First-principles data

| Compound | Space group | Case | Theory | Remark | Result |
|---|---|---|---|---|---|
| thortveitite-type Sc2Ge2O7 | C2/m | holes | r2SCAN+SOC | The holes are so heavy that they may hop rather than move in bands, which the calculation assumes | Seebeck coefficient at 600 K (doping 1e+18 per cm³) 848 μV/K; Seebeck coefficient at 600 K (doping 1e+19 per cm³) 650 μV/K; Seebeck coefficient at 600 K (doping 1e+20 per cm³) 451 μV/K; Seebeck coefficient at 600 K (doping 1e+21 per cm³) 253 μV/K |
| NiRhAs | P4/nmm, tetragonal | free holes | r2SCAN+SOC | The undoped crystal's own electrons and holes change the coefficient by 10 μV/K or more up to 10²¹ per cm³ at 300 K, up to 10²¹ at 600 K and up to 10²¹ at 900 K, and the second set's often at heavier doping and lower temperature too. Those values, of which some even have their sign reversed, hang on the overlap, and on giving electrons and holes the same relaxation time. r2SCAN can close a real gap. HSE06 gives these bands no gap | Seebeck coefficient at 600 K (doping 1e+18 per cm³) -10 μV/K; Seebeck coefficient at 600 K (doping 1e+19 per cm³) -10 μV/K; Seebeck coefficient at 600 K (doping 1e+20 per cm³) -10 μV/K; Seebeck coefficient at 600 K (doping 1e+21 per cm³) -12 μV/K |
| BaY6Si3B6O24F2 | P3m1 | holes | HSE06+SOC | The holes are so heavy that they may hop rather than move in bands, which the calculation assumes | Seebeck coefficient at 600 K (doping 1e+18 per cm³) 847 μV/K; Seebeck coefficient at 600 K (doping 1e+19 per cm³) 649 μV/K; Seebeck coefficient at 600 K (doping 1e+20 per cm³) 450 μV/K; Seebeck coefficient at 600 K (doping 1e+21 per cm³) 250 μV/K |
| SrInF5 | C2/c | electrons | HSE06+SOC | - | Seebeck coefficient at 600 K (doping 1e+18 per cm³) -520 μV/K; Seebeck coefficient at 600 K (doping 1e+19 per cm³) -324 μV/K; Seebeck coefficient at 600 K (doping 1e+20 per cm³) -144 μV/K |
| Cs2TiCl6 | Fm-3m | holes | r2SCAN+SOC | - | Seebeck coefficient at 600 K (doping 1e+18 per cm³) 806 μV/K; Seebeck coefficient at 600 K (doping 1e+19 per cm³) 608 μV/K; Seebeck coefficient at 600 K (doping 1e+20 per cm³) 410 μV/K; Seebeck coefficient at 600 K (doping 1e+21 per cm³) 212 μV/K |
| La2YInO6 | P21/c | holes | HSE06+SOC | - | Seebeck coefficient at 600 K (doping 1e+18 per cm³) 764 μV/K; Seebeck coefficient at 600 K (doping 1e+19 per cm³) 566 μV/K; Seebeck coefficient at 600 K (doping 1e+20 per cm³) 370 μV/K; Seebeck coefficient at 600 K (doping 1e+21 per cm³) 187 μV/K |
| KO$_{12}$Sb$_{3}$Zn$_{4}$ | R3, No. 146 | mobile holes (h⁺) | HSE06+SOC | The holes are so heavy that they may hop rather than move in bands, which the calculation assumes | Seebeck coefficient at 600 K (doping 1e+18 per cm³) 857 μV/K; Seebeck coefficient at 600 K (doping 1e+19 per cm³) 658 μV/K; Seebeck coefficient at 600 K (doping 1e+20 per cm³) 460 μV/K; Seebeck coefficient at 600 K (doping 1e+21 per cm³) 262 μV/K |
| PtP2O6F2 | P-3 | electrons | r2SCAN+SOC | The electrons are so heavy that they may hop rather than move in bands, which the calculation assumes | Seebeck coefficient at 600 K (doping 1e+18 per cm³) -878 μV/K; Seebeck coefficient at 600 K (doping 1e+19 per cm³) -680 μV/K; Seebeck coefficient at 600 K (doping 1e+20 per cm³) -481 μV/K; Seebeck coefficient at 600 K (doping 1e+21 per cm³) -282 μV/K |